Within HSE, Na2H4TeO6 (sodium tellurate dihydrate) [C2/c] is found to have a calculated bandgap of 4.92 eV.
TaNb2 [Cmcm] was studied in r2SCAN+SOC, where its volume equals 18.0 Å^3/atom.
Within r²SCAN, MgAuAl4Ge2 [R-3m] is found to have a formation energy per atom of -0.27 eV per atom.
Within r2SCAN+rVV10, K4VP2S9 [Pna2_1] is found to have a closest P–S contact distance of 2.00 angstrom, a closest V–S contact distance of 2.11 angstrom and a closest K–S contact distance of 3.11 angstrom.